DFT results

Task: estimate the PET-OMAD-S (machine-learned potential) result for the W-Mo-Pt compound W3Mo3Pt2 in #115.
Answer: cell volume 121.7 Å³ and number of formula units Z 1

Task: estimate the PET-OMat-S (machine-learned potential) result for tetragonal O3SrTi.
Answer: volume of the conventional unit cell 244.7 Å³ and number of formula units Z 4